DFT results

According to r2SCAN meta-GGA, monoclinic Sn3PbSi4C5Ge3 (space group Pm) has a unit cell volume of 277.5 Å³ and a number of formula units Z of 1.

At the r2SCAN meta-GGA level, rhombohedral InGa4P3As2 (space group R3m) shows a unit cell volume (hexagonal axes, 30 atoms) of 669.4 Å³.

According to r2SCAN meta-GGA, hexagonal CaPd2Al3 (space group P6/mmm) has a volume of the unit cell of 321.7 Å³ and a number of formula units Z of 3.

According to r2SCAN meta-GGA, monoclinic CeNd2PmN4 (space group P2/m) has a cell volume V of 133.6 Å³ and a number of atoms in the cell of 8.

According to PET-OMAD-S (machine-learned potential), D022 NbPd3 has a volume of the conventional unit cell (Z = 2) of 119.8 Å³.

At the DFT (PBEsol) level, monoclinic CdSnSi2O7 (space group C2) shows a volume of the unit cell of 264.5 Å³ and a number of atoms in the cell of 22.

At the r2SCAN meta-GGA level, brannerite-type MgV2O6 (space group C2/m) shows a cell volume of 201.8 Å³ and a number of atoms in the cell of 18.

At the DFT (PBE) level, Li7AlSi2 (space group P21/m) shows a unit cell volume (Z = 2) of 296.6 Å³.

According to r2SCAN meta-GGA, tetragonal Ba2AuAl4Si3 (space group P-4m2) has a unit-cell volume (10 atoms) of 219.9 Å³ and a volume per atom of 21.99 Å³.

According to r2SCAN+U, Ca8La8CuCo7Nb8O48 (space group P1) has a conventional cell volume (Z = 1) of 992.8 Å³.

According to PET-OMat-S (machine-learned potential), tetragonal LaPd5P (space group P4/mmm) has a cell volume V of 122.6 Å³ and a number of atoms in the cell of 7.

According to r2SCAN meta-GGA, cubic Mn3CoGe (space group P213) has a cell volume V (20 atoms) of 264.0 Å³ and a volume per atom of 13.20 Å³.

At the DFT (PBEsol) level, hexagonal Sc4GaC2Sb (space group P-6m2) shows a cell volume V (8 atoms) of 137.0 Å³.

According to PET-MAD-S 1.6 (machine-learned potential), trigonal In2SbAs (space group P3m1) has a cell volume V of 252.6 Å³, a number of formula units Z of 2 and a volume per atom of 31.57 Å³.

According to r2SCAN meta-GGA, TaMo8 (space group I4/mmm) has a conventional cell volume of 286.6 Å³, a number of atoms in the cell of 18 and a volume per atom of 15.92 Å³.

At the MACE-MPA-0 (machine-learned potential) level, rhombohedral CdZn6Te7 (space group R3m) shows a unit cell volume (hexagonal axes, 42 atoms) of 1293 Å³ and a volume per atom of 30.79 Å³.

According to DFT (PBEsol), monoclinic WMoO6 (space group P21) has a unit cell volume of 220.2 Å³, a number of formula units Z of 2 and a volume per atom of 13.76 Å³.

According to r2SCAN+rVV10, FrYZnTe3 (space group Cmcm) has a volume of the conventional unit cell (24 atoms) of 873.4 Å³.

At the PET-OMat-S (machine-learned potential) level, rhombohedral MnGe4S2Se3 (space group R3m) (remark: not the ground state) shows a volume of the conventional unit cell (hexagonal axes) of 658.8 Å³ and a number of atoms in the cell of 30.

At the r2SCAN+rVV10 level, orthorhombic Rb2NaAgCl5 (space group Cmc21) shows a cell volume (36 atoms) of 993.2 Å³.

At the MACE-MPA-0 (machine-learned potential) level, RhCo (space group P4/mmm) shows a unit cell volume of 25.69 Å³ and a number of atoms in the cell of 2.

According to r2SCAN meta-GGA, monoclinic RhV2Se4 (space group C2/m) has a cell volume (14 atoms) of 261.9 Å³.

According to DFT (PBE), rhombohedral Cs2MoCl3Br3 (space group R3m) has a unit cell volume (hexagonal axes, 27 atoms) of 957.1 Å³ and a volume per atom of 35.45 Å³.

According to r2SCAN meta-GGA, trigonal Sc6HO (space group P-31c) has a conventional cell volume of 290.6 Å³ and a number of formula units Z of 2.